LaFeCo2 (R-3m); hybrid DFT (HSE06); unit cell volume (hexagonal axes) 241.3 Å³; number of atoms in the cell 12
LiNbO3 (Cm); DFT (r2SCAN); unit cell volume 661.6 Å³; number of formula units Z 8
monoclinic thallium copper niobium selenide (Tl<sub>3</sub>CuNb<sub>2</sub>Se<sub>12</sub>) (P2<sub>1</sub>/c, no. 14); vdW-DF-cx; unit cell volume (72 atoms) 1853 Å³; volume per atom 25.73 Å³
orthorhombic potassium rubidium lithium iodide (KRbLi<sub>2</sub>I<sub>4</sub>) (Amm2, no. 38); PBEsol+D3; unit-cell volume 578.2 Å³; number of atoms in the cell 16
rhombohedral indium(III) fluoride (InF<sub>3</sub>) (R-3c, no. 167); DFT (LDA); volume of the unit cell (hexagonal axes) 325.9 Å³; number of atoms in the cell 24; volume per atom 13.58 Å³
orthorhombic Co<sub>2</sub>SbPO<sub>6</sub> (Cmcm, no. 63); DFT-PBEsol (remark: not the ground state); unit cell volume 478.6 Å³; number of formula units Z 4; volume per atom 11.97 Å³
CsKSnCl6 (P4/nmm); DFT-PBEsol; unit cell volume (Z = 2) 522.3 Å³; volume per atom 29.02 Å³
rhombohedral sodium bismuth niobium oxide (Na<sub>2</sub>BiNbO<sub>6</sub>) (R3, no. 146); vdW-DF-C09; unit cell volume (hexagonal axes) 383.4 Å³; number of atoms in the cell 30
hexagonal Ga<sub>2</sub>SeS (P-6m2, no. 187); PET-OMat-S+D3(BJ) (machine-learned potential); volume of the unit cell 184.3 Å³; number of formula units Z 2; volume per atom 23.04 Å³
Hf2Zr2CN3 (P3m1); SG4; unit-cell volume 94.30 Å³; number of atoms in the cell 8
α-gallium orthoarsenate; r²SCAN+rVV10; volume of the conventional unit cell (18 atoms) 239.6 Å³
trigonal rubidium hexafluorotitanate(IV) (Rb<sub>2</sub>TiF<sub>6</sub>) (P-3m1, no. 164); LDA+U; unit cell volume 130.8 Å³; number of formula units Z 1; volume per atom 14.53 Å³